{"compound": "Pb₀.₂₈Bi₀.₂₄Ti₀.₁₃Te₀.₃₅O₁.₆ glass", "method": "r2SCAN+rVV10", "remark": "a learned potential made the glass", "density [g/cm³]": 6.879, "Young's modulus [GPa]": 40.749, "mean coordination of the cations": 4.866, "mean bond length [Å]": 2.219, "formation energy [eV/atom]": -1.546}
{"compound": "double perovskite AlCa₂O₆Ta", "method": "r²SCAN", "density [g/cm³]": 5.76, "energy above competing phases [meV/atom]": -31, "cohesive energy [eV/atom]": 6.64}
{"compound": "NbPt₂SSe₅", "space_group": "#156", "method": "rev-vdW-DF2", "density [g/cm³]": 7.910, "mean distance to the nearest neighbour [Å]": 2.532, "lattice constant a [Å]": 3.656, "lattice constant c [Å]": 16.50, "mean distance from the Nb site to its 6 nearest neighbours [Å]": 2.594}
{"compound": "In₆Rh", "space_group": "#123", "method": "r²SCAN", "remark": "elastically unstable", "density [g/cm³]": 7.84}
{"compound": "NdMnSi", "space_group": "P4/nmm", "method": "r²SCAN", "density [g/cm³]": 5.99, "energy above competing phases [meV/atom]": -45, "states at Fermi level [per eV per atom]": 0.29}
{"compound": "Mn(O₂)(OH)₂·4H₂O", "space_group": "#15", "method": "r2SCAN+U+rVV10", "density [g/cm³]": 2.06, "energy above competing phases [meV/atom]": 84}
{"compound": "LaN₂Ti", "space_group": "#123", "method": "r²SCAN", "density [g/cm³]": 6.149, "mean distance to the nearest neighbour [Å]": 2.197, "lattice constant a [Å]": 4.068, "lattice constant c [Å]": 3.505, "mean distance from the Ti site to its 4 nearest neighbours [Å]": 2.034}
{"compound": "Pd₈Si", "space_group": "#139", "method": "r²SCAN", "density [g/cm³]": 11.16, "energy above competing phases [meV/atom]": 83, "cohesive energy [eV/atom]": 4.36, "states at Fermi level [per eV per atom]": 1.11}
{"compound": "Mo₂RhTe₄", "space_group": "#2", "method": "r2SCAN+rVV10", "density [g/cm³]": 8.71, "energy above competing phases [meV/atom]": 122, "cohesive energy [eV/atom]": 4.21, "states at Fermi level [per eV per atom]": 0.32}
{"compound": "ScMn2Ga5", "space_group": "P4/mmm", "method": "r²SCAN", "density [g/cm³]": 6.66, "energy above competing phases [meV/atom]": 33, "cohesive energy [eV/atom]": 3.43, "states at Fermi level [per eV per atom]": 0.46}
{"compound": "Ag3AlF8", "space_group": "P1", "method": "r²SCAN", "density [g/cm³]": 4.41}
{"compound": "BCNiZr", "space_group": "#129", "method": "r²SCAN", "density [g/cm³]": 6.73, "energy above competing phases [meV/atom]": -13, "cohesive energy [eV/atom]": 6.72, "states at Fermi level [per eV per atom]": 0.48}
{"compound": "Co₂Mo₃Nb₅Zr₁₈", "space_group": "#187", "method": "r²SCAN", "density [g/cm³]": 7.21, "energy above competing phases [meV/atom]": 15, "cohesive energy [eV/atom]": 5.81, "states at Fermi level [per eV per atom]": 1.04}
{"compound": "AlN₂Zr₃", "space_group": "#194", "method": "PBEsol", "density [g/cm³]": 6.23, "energy above competing phases [meV/atom]": 31, "states at Fermi level [per eV per atom]": 0.48}
{"compound": "CeMnTeO6", "space_group": "P-31c", "method": "r2SCAN+U", "density [g/cm³]": 5.90, "energy above competing phases [meV/atom]": 34}
{"compound": "TiSiO4", "space_group": "F-43m", "method": "r²SCAN", "density [g/cm³]": 1.89, "energy above competing phases [meV/atom]": 81}